Calculated properties

Rb2AgCuF6 [P4/mbm] by DFT (r2SCAN) => magnetic moment per formula unit 0.00 μB
BaAg2 [P6/mmm] by DFT (r2SCAN) => magnetic moment per formula unit 0.00 μB
AuCuFe2O4 [P-6m2] by DFT (LDA) (remark: another spin order may be lower) => magnetic moment per formula unit 7.04 μB
BaFe2TiO6 [R3] by SCAN => magnetic moment per formula unit 0.00 μB
InGa3N4 [Pmn21] by DFT (r2SCAN) => magnetic moment per formula unit 0.00 μB
La3Au3Sb4 [I-43d] by DFT (r2SCAN) => magnetic moment per formula unit 0.00 μB
monoclinic Co3GeSi2 [P21, #4] by DFT (PBEsol) => magnetic moment per formula unit 0.00 μB
L12 PtNi3 by DFT (PBEsol) => magnetic moment per formula unit 2.35 μB
Th8FeCo6NiSb8 [F-43m] by r2SCAN+rVV10 (remark: the magnetic order is undecided) => magnetic moment per formula unit 0.00 μB
tetragonal TcAlGe [P4/mmm, #123] by DFT (r2SCAN) => magnetic moment per formula unit 0.00 μB
LaAu5 [P6/mmm] by r2SCAN+rVV10 => magnetic moment per formula unit 0.00 μB
rhombohedral ZrTi2Cr2N5 [R3m, #160] by DFT (LDA) => magnetic moment per formula unit 0.00 μB
hexagonal PtBeZn [P63/mmc, #194] by DFT (r2SCAN) => magnetic moment per formula unit 0.00 μB
Mg2VO3 [I4/mmm] by DFT (r2SCAN) => magnetic moment per formula unit 0.00 μB
lacunar spinel V4GaSe8 [F-43m, #216] by DFT (PBEsol) => magnetic moment per formula unit 4.99 μB
orthorhombic NdCoGe2 [Cmcm, #63] by DFT (r2SCAN) (remark: another spin order may be lower) => magnetic moment per formula unit 3.27 μB
hexagonal Fe2O3 [P-6m2, #187] by hybrid DFT (HSE06) => magnetic moment per formula unit 0.00 μB
InAlTe3 [Cc] by r2SCANh => magnetic moment per formula unit 0.00 μB
hexagonal PuIr3B2 [P6/mmm, #191] by HSE12s (remark: other calculations of this phase find no net moment) => magnetic moment per formula unit 5.48 μB
Ti2W2AlC3 [P63/mmc] by DFT (PBEsol) => magnetic moment per formula unit 0.00 μB
hexagonal UCoGa [P-62m, #189] by DFT (PBEsol) => magnetic moment per formula unit 0.97 μB
orthorhombic WRh [Pnma, #62] by DFT (r2SCAN) => magnetic moment per formula unit 0.00 μB
tetragonal ScZrRuCu [P4/nmm, #129] by DFT (r2SCAN) => magnetic moment per formula unit 0.00 μB
orthorhombic PrRhC2 [Amm2, #38] by DFT (r2SCAN) (remark: 4f moments left out) => magnetic moment per formula unit 0.00 μB
monoclinic CsWOF5 [Cm, #8] by r2SCAN+rVV10 => magnetic moment per formula unit 0.00 μB
rhombohedral Al3SiBC2 [R3m, #160] by HSEsol => magnetic moment per formula unit 0.00 μB
monoclinic Cs3FeCl5 [P21/m, #11] by r2SCAN+U+rVV10 => magnetic moment per formula unit 0.00 μB
rhombohedral Sr2P [R-3m, #166] by r2SCAN+rVV10 => magnetic moment per formula unit 0.8 μB
orthorhombic Au2SnSb [Pmn21, #31] by DFT (r2SCAN) => magnetic moment per formula unit 0.00 μB
CrSeI [P42/mmc] by DFT (r2SCAN) => magnetic moment per formula unit 3.0 μB
cubic Ba3ZnO4 [I-43d, #220] by DFT (r2SCAN) => magnetic moment per formula unit 0.00 μB
triclinic Y36TaW5O72 [P-1, #2] by DFT (r2SCAN) (remark: the magnetic order is undecided) => magnetic moment per formula unit 0.96 μB